Simulation summary

Ba$_{2}$TaVS$_{6}$ [C2/m] | DFT-r2SCAN | abs(m$_{spin}$) on V (SOC): 1.52 μ_B
Ag$_{2}$BC$_{2}$ [I4/mmm] | DFT-r2SCAN | density of states within about 0.2 eV of the Fermi energy: 0.350 states/eV per atom
Sr$_{3}$Ca$_{3}$SnS$_{8}$ [R$\bar{3}$m], n-type carriers | r2SCAN with spin–orbit coupling | absolute Seebeck coefficient S(T = 300 K) at doping level N = 1e+18 cm⁻³: -371 μV/K | absolute Seebeck coefficient S(T = 300 K) at doping level N = 1e+19 cm⁻³: -184 μV/K | absolute Seebeck coefficient S(T = 300 K) at doping level N = 1e+20 cm⁻³: -56 μV/K
Mo3Si on CdSe(10-10) | DFT-r2SCAN | γ$_{int}$: 1.60 J m-2
BaHf(AsO$_{4}$)$_{2}$ [C2/m], n-type carriers | r2SCAN with spin–orbit coupling | absolute Seebeck coefficient S(T = 300 K) at doping level N = 1e+18 cm⁻³: -544 μV/K | absolute Seebeck coefficient S(T = 300 K) at doping level N = 1e+19 cm⁻³: -351 μV/K | absolute Seebeck coefficient S(T = 300 K) at doping level N = 1e+20 cm⁻³: -175 μV/K | absolute Seebeck coefficient S(T = 300 K) at doping level N = 1e+21 cm⁻³: -39 μV/K
Y$_{2}$Sc$_{2}$C$_{2}$N [C2/m] | DFT-r2SCAN | average Bader volume per Y atom: 15.7 Å^3 | average Bader volume per Sc atom: 12.7 Å^3 | average Bader volume per C atom: 20.2 Å^3 | average Bader volume per N atom: 17.9 Å^3
molybdenite (MoS$_{2}$) [P6$_{3}$/mmc], $\mathrm{N_{S}}$-$\mathrm{F_{S}}$ associate | DFT-r2SCAN | pair binding energy ($\mathrm{F_{S}}^{+1}$ + $\mathrm{N_{S}}^{-1}$ → ($\mathrm{F_{S}}$-$\mathrm{N_{S}}$)$^{0}$, isolated defects minus complex): 0.97 eV | pair binding energy ($\mathrm{F_{S}}^{0}$ + $\mathrm{N_{S}}^{-1}$ → ($\mathrm{F_{S}}$-$\mathrm{N_{S}}$)$^{-1}$, isolated defects minus complex): 0.45 eV
Ti$_{6}$AlSb$_{2}$ [P$\bar{6}$2m] | DFT-r2SCAN | DOS(E$_{F}$): 0.35 per eV per atom
Y12Ni6Ga [Im-3] | DFT-r2SCAN | calculated band gap: 0.00 eV
MgNiO$_{3}$ [R$\bar{3}$], neutral point defect $\mathrm{V_{O}}$, periodic cell with 40 atoms | DFT (LDA) | total spin magnetic moment of the cell: 2 μ_B | largest local magnetic moment (spin contribution): 0.644 μ_B
Al$_{2}$Si$_{2}$O$_{7}$ [C2/c], point defect $\mathrm{B_{Si}}$, growth conditions most conducive to defect formation | r2SCAN with HSE06 band edges (remark: further charges may be stable) | defect formation energy with E$_{F}$ halfway between the VBM and CBM: 0.88 eV
double perovskite Sr$_{2}$ScSbO$_{6}$ [P2$_{1}$/c] | DFT-r2SCAN | Raman shift of the strongest line: 778 cm-1 | integrated intensity of the strongest Raman line as a percentage of the total: 27 | Raman efficiency dS/dΩ of the most intense line: 76 ×10⁻⁹ per cm per sr | combined scattering efficiency of all Raman-active modes: 280 ×10⁻⁹ per cm per sr | average high-frequency dielectric constant ε$_{∞}$: 3.90
MgZn$_{6}$Se$_{7}$ [R3m] | DFT-PBEsol | lowest zone-centre optic mode frequency (negative when imaginary): 25.21 cm-1 | average ε$_{∞}$: 7.015 | average κ$_{L}$ at 300 K: 12.08 W/(m K) | phonon thermal conductivity perpendicular to the c-axis at 300 K: 12.81 W/(m K) | Tr(κ$_{L}$)/3 at 300 K with zero isotopic mass variance: 12.58 W/(m K) | orientationally averaged refractive index in the long-wavelength limit: 2.649
CH$_{7}$N$_{7}$O$_{4}$ [Pc], at p = 1 GPa | LAK (remark: doubtful) | hole effective mass m$_{h}$* harmonically averaged over directions: 4.225 m0
Sc$_{4}$RhIr$_{2}$ [R$\bar{3}$m] | DFT-r2SCAN | imaginary part of the interband dielectric function at 3 eV: 10 | imaginary part of the interband dielectric function at 5 eV: 12
dimorphite (As$_{4}$S$_{3}$) | r2SCAN+D3 | enthalpy of formation: -0.12 eV per atom
Fe4Ni3Si [Immm] | DFT-r2SCAN | shear modulus G: 69.9 GPa | modulus of elasticity: 186 GPa | Poisson's ratio: 0.33 | mass density: 7.82 g cm⁻³ | inverse volume compressibility: 186 GPa | universal anisotropy factor A$_{U}$: 1.4
TbHICl [R3m] | r2SCAN+rVV10 | electron effective mass for density of states calculations: 5.2 m0 | N$_{C}$ (300 K): 3e+20 cm^-3 | energy difference between the first and second conduction bands: 0.26 eV | effective mass of a hole (m*$_{h}$): 1.7 m0 | DOS effective mass m*$_{DOS}$ (holes): 3.9 m0 | effective density of states at the valence band edge at 300 K: 1.9e+20 cm^-3
Sr$_{6}$InCr(BO$_{3}$)$_{6}$ [R$\bar{3}$] | r2SCAN+U and HSE06 | static relative permittivity: 9.6
SrHfP2O8 [C2/m], Ge substituting for P, 1 in 6 | PBEsol0 | calculated max. energy gap near E$_{F}$: 4.302 eV | calculated HOMO-LUMO energy gap ΔE$_{HL}$: 3.114 eV | total spin magnetic moment of the cell: 1 μ_B | largest local magnetic moment (spin contribution): 0.800 μ_B
Ba$_{3}$W$_{2}$O$_{9}$ [R$\bar{3}$c] | DFT-r2SCAN | maximum directional lattice thermal conductivity at 300 K from the Boltzmann transport equation with r2SCAN: 1.67 W/(m K)
SrGe$_{5}$(P$_{2}$Se$_{6}$)$_{3}$ [Pc] | r2SCAN+rVV10 | calculated band gap: 1.80 eV
BiMg$_{2}$O$_{2}$(PO$_{4}$) [Pnma], point defect $\mathrm{Ho_{Bi}}$ | r2SCAN with HSE06 band edges | number of unpaired non-4f electrons (q = +2): 0.00 | number of unpaired non-4f electrons (q = +1): 1 | number of unpaired non-4f electrons (q = 0): 0.00
Nb3Rh [Pm-3n], +1.5% biaxial strain in the (001) plane, other dimensions held | PET-MAD-S 1.6 (machine-learned potential) | lowest zone-centre optic mode frequency (negative when imaginary): 112.9 cm-1
C$_{10}$H$_{4}$F$_{2}$I$_{2}$N$_{2}$ [C2/c] | r2SCAN+rVV10 | volume per atom: 14.2 Å³ per atom
Cs3AgCa2F9 [C2/m] | r2SCAN shifted to the HSE06 gap | n(589 nm) at 11° from the b axis: 1.55 | refractive index at 36° from [001] at a wavelength of 589 nm: 1.55 | real part of the refractive index at 589 nm with the electric field 36° off the a axis: 1.59
SrMgAg$_{2}$ [P6$_{3}$/mmc] | MS2 | net magnetic moment μ: 0.00 μ_B/atom
InAsO4 [Cmcm] | DFT-PBEsol | lowest zone-centre optic mode frequency (negative when imaginary): 85.32 cm-1 | average ε$_{∞}$: 3.796 | orientationally averaged refractive index in the long-wavelength limit: 1.948
WMoTe$_{2}$Se$_{2}$ [P3m1] | r2SCAN+rVV10 | energy above the convex hull: 52 meV atom⁻¹ | cohesive energy of the solid: 4.54 eV per atom | mass density: 8.31 g cm⁻³ | energy of formation including the spin-orbit interaction: -0.391 eV per atom
KICl$_{2}$ [P6$_{3}$/mmc] | DFT (LDA) | average ε$_{∞}$: 2.751 | orientationally averaged refractive index in the long-wavelength limit: 1.659 | refractive index difference n$_{e}$ − n$_{o}$: 0.511
melt-quenched amorphous Fe$_{75}$B$_{15}$W$_{10}$ | DFT-r2SCAN (remark: a learned potential made the glass) | ρ: 9.052 g cm⁻³ | average atomic coordination: 12.32 | bond length averaged over all bonds: 2.537 Å | formation energy per atom (E$_{form}$): 0.126 eV per atom
Mo$_{2}$WN [P6$_{3}$/mmc] | SevenNet-0 (machine-learned potential) | elastic stiffness constant C$_{44}$: 46.15 GPa | Poisson's ratio (Voigt–Reuss–Hill average): 0.413 | polycrystalline longitudinal sound velocity: 5.248 km s⁻¹ | shear sound speed (polycrystalline): 2.016 km s⁻¹ | θ$_{D}$ from the mean sound velocity: 287.6 K